Calculated properties

1. Ba5Ti4Ge(BO3)10 (C2/c): r2SCAN+rVV10 cell volume (Z = 4) 2360 Å³
2. ordered Cd0.5Zn0.5Se0.25Te0.75 (R3m): Stillinger-Weber (force field) volume of the conventional unit cell (hexagonal axes, 24 atoms) 708.5 Å³, volume per atom 29.52 Å³
3. Ni3C (nickel carbide) (Pnma): SevenNet-l3i5 (machine-learned potential) conventional cell volume 148.2 Å³, number of formula units Z 4
4. B7N6As (I-4m2): PBEsol conventional cell volume 199.2 Å³, number of atoms in the cell 28
5. BaZnAsF (P4/nmm): r2SCAN unit-cell volume 171.4 Å³, number of atoms in the cell 8
6. Ag3H2F (I4/mmm): SevenNet-0 (machine-learned potential) volume of the unit cell (12 atoms) 153.5 Å³, volume per atom 12.79 Å³
7. FeO2H (R-3m): r2SCAN cell volume (hexagonal axes) 106.3 Å³, number of atoms in the cell 12
8. keatite (SiO2) (P43212): r2SCAN cell volume (Z = 12) 489.6 Å³